Simulation summary

Eu₃Ni₆Si₂ [#229], Mössbauer hyperfine parameters of 151Eu
functional: DFT (r2SCAN)
isomeric shift of Eu referred to EuF₃: -2.7 mm/s
Eu quadrupole coupling constant: 29.12 mm/s
EFG tensor eigenvalue V_zz for Eu: 23.2 ×10²¹ V/m²
electric field gradient asymmetry η at the europium nucleus: 0.00

Cu₂EuS₄Si [#121], Mössbauer hyperfine parameters of 151Eu
functional: DFT (r2SCAN)
isomeric shift of Eu referred to EuF₃: -13.1 mm/s
Eu quadrupole coupling constant: 8.35 mm/s
EFG tensor eigenvalue V_zz for Eu: 6.64 ×10²¹ V/m²
electric field gradient asymmetry η at the europium nucleus: 0.00

EuUBr6 [C2/c], 151Eu Mössbauer spectrum
functional: r²SCAN+rVV10
isomeric shift of Eu referred to EuF₃: -9.5 mm/s

EuF₆Fr₂Na [#225], Mössbauer hyperfine parameters of 151Eu
functional: DFT (r2SCAN)
isomeric shift of Eu referred to EuF₃: 2.4 mm/s